Calculated properties

## Mg2FeCo3 (R-3m), Ga substituting for Co, 1 in 12
r2SCAN meta-GGA results
remark: doubtful: it includes the strain energy of another functional's geometry
ΔE_sub: -0.57 eV

## RhPt3Al4 (R3), Ir substituting for Pt, 1 in 12
optB88-vdW results
remark: doubtful: it includes the strain energy of another functional's geometry
ΔE_sub: 0.46 eV

## Zn8S5Te3 (P3m1), Cd substituting for Zn (site 6 of 8), 1 in 32
optB88-vdW results
remark: doubtful: it includes the strain energy of another functional's geometry
ΔE_sub: 0.21 eV

## Nb5 P8 Ta3 (P1), Ge substituting for P (site 1 of 5), 1 in 16
DFT (PBEsol) results
ΔE_sub: 1.86 eV

## ilmenite-type ZnTiO3, Ir substituting for Ti, 1 in 8
DFT (PBEsol) results
ΔE_sub: 8.06 eV

## Ge1 O6 Pd2, N substituting for O (next to 2 Ge and 1 Pd) in a sheet, 1 in 30
HSE06 hybrid DFT results
ΔE_sub: 4.03 eV

## eta-carbide-type Ti3Cu3O, Cl substituting for O, 1 in 4
optPBE-vdW results
remark: doubtful: it includes the strain energy of another functional's geometry
ΔE_sub: 4.94 eV

## As1 Ga4 In2 P5 (R3), Ge substituting for P (next to 4 Ga), 1 in 10
MACE-MPA-0 (machine-learned potential) results
ΔE_sub: 0.72 eV